formula, symmetry, system, functional, remark, result, measured
InGa2Sn3, Pn-3m, -, DFT-r2SCAN, -, interband ε2 (0.5 eV) 126; interband ε2 (0.75 eV) 71; interband ε2 (1 eV) 43; interband ε2 (1.25 eV) 32; interband ε2 (1.5 eV) 26; interband ε2 (2 eV) 19, -
Au5Ga4, I4/m, -, DFT-r2SCAN, -, nearest neighbours (Au–Ga) 2.45 Å, -
Sr₃CaSb₂S, Immm, -, DFT-HSE06, -, calculated least direct gap 1.62 eV; calculated band gap with spin-orbit coupling 1.23 eV; calculated least direct gap with spin-orbit coupling 1.52 eV, -
MgNiO₂, I4₁/amd, -, rigid-ion Morse (force field), not the ground state, lowest optical phonon at the zone centre (negative if imaginary) 187.7 cm⁻¹, -
SrNbNO₂, P4/mmm, -, PET-MAD-S 1.6 (machine-learned potential), -, bulk modulus 177 GPa, -
La₂H₂ClI₃, P3m1, lattice parameters set to Y₂H₂ClI₃ values, HSE06+D3, -, lowest optical phonon at the zone centre (negative if imaginary) 14.61 cm⁻¹, -
LaInS₃, P2₁/m, -, r²SCAN+rVV10, -, energy above hull 105 meV/atom; cohesive energy 4.78 eV/atom; density 4.42 g/cm³, "LaInS3 (orthorhombic, Pbam): density = 4.73 g/cm³ (directly measured density)"
BaSrCuTe₃, Cmcm, -, r²SCAN+rVV10, -, calculated band gap 0.00 eV, -
LuPS4, P21/c, -, r²SCAN+rVV10, -, field gradient Vzz (Lu) -6.66 ×10²¹ V/m²; field gradient's asymmetry (Lu) 0.62; quadrupole coupling size (Lu) 562 MHz; highest NQR line (Lu) 116 MHz; field gradient Vzz (P) -1.90 ×10²¹ V/m²; field gradient's asymmetry (P) 0.52, -
RbSbS6, P21/c, -, r²SCAN+rVV10, -, energy of formation -0.43 eV per atom, -
InGa3Te2Se2, R3m, +1% biaxial strain in the (0001) plane, rVV10, -, lowest optical phonon at the zone centre (negative if imaginary) 19.99 cm⁻¹, -
C₆H₉BrINO, P2₁/c, -, r²SCAN+rVV10, -, nearest neighbours (H–O) 0.98 Å; nearest neighbours (H–N) 1.04 Å; nearest neighbours (C–H) 1.08 Å; nearest neighbours (C–C) 1.39 Å; nearest neighbours (C–I) 2.11 Å; nearest neighbours (H–Br) 2.27 Å, -
Ba₃(SH)₄S, P3̄m1, -, DFT-HSE06, -, calculated least direct gap 4.02 eV; calculated band gap with spin-orbit coupling 3.80 eV, -
Pb7Bi4Se13, C2/m, -, LAK, -, energy of formation -0.55 eV per atom, -
ZnCdTe2, P-4m2, +3% uniaxial strain along [110], RS-DDH, -, calculated smallest direct gap 1.479 eV, -
SnCd₅SeTe₅, Pm, -, DFT-PBEsol, -, energy of formation -0.28 eV per atom, -
Al₂SbSe₄, P4/nnc, -, r²SCAN+rVV10, -, gap slope with pressure 51.2 meV/GPa; calculated gap slope with log volume -1.30 eV; hydrostatic bulk modulus 25.5 GPa, -
LaNi₂Bi₂, P4/nmm, -, DFT-r2SCAN, -, permittivity at 633 nm (ε1) 1.1; permittivity at 633 nm (ε2) 17, -
MgGeTe2, R-3m, "Sm on Ge's site, in the growth that favours it most", r²SCAN+rVV10 with HSE06 band edges, -, formation energy with Fermi level in mid gap 0.10 eV, -
SrCaAu₂Ga₂, P3̄m1, -, DFT (LDA), -, volume 21.7 Å³ per atom, -
ordered ZnSe₀.₅S₀.₅, R3m, "F-on-S substitution (F_S), under the most favorable growth conditions for the defect", r²SCAN with HSE06 band edges, -, formation energy with Fermi level in mid gap 1.04 eV, -
europium(III) molybdate, C2/c, -, DFT-r2SCAN, -, "electrons per atom (filled shells, Eu 5d) 1.1; band centre from the valence band top (filled shells, Eu 5d) -3.08 eV; electrons per atom (filled shells, Eu 4f) 6.2; band centre from the valence band top (filled shells, Eu 4f) -0.91 eV; electrons per atom (filled shells, Mo 4d) 3.4; band centre from the valence band top (filled shells, Mo 4d) -3.88 eV", -
TiMoB2, Pmc21, -, DFT-r2SCAN, -, interband ε2 (0.5 eV) 49; interband ε2 (0.75 eV) 52; interband ε2 (1 eV) 44; interband ε2 (1.25 eV) 32; interband ε2 (1.5 eV) 30; interband ε2 (2 eV) 24, -
Na₃LiZr₂S₆, C2/m, -, DFT-HSE06, -, calculated least direct gap 2.71 eV; calculated band gap with spin-orbit coupling 2.52 eV, -